First-principles data

compound & space group & functional & result \\
\hline
C$_{10}$H$_{24}$Mn$_2$O$_{14}$ & P$\bar{1}$ & r²SCAN+rVV10 & site-averaged Mn spin moment (incl. induced contributions) 5 μ_B \\
chromium(III) vanadate (CrVO$_4$) & P2$_1$ & r²SCAN+U & site-averaged Cr spin moment (incl. induced contributions) 3 μ_B \\
AgPdPt2O6 & Cmmm & r²SCAN & site-averaged Ag spin moment (incl. induced contributions) 0.39 μ_B \\
Ti$_2$PdSn & I4/mmm & r²SCAN & site-averaged Ti spin moment (incl. induced contributions) 1.08 μ_B \\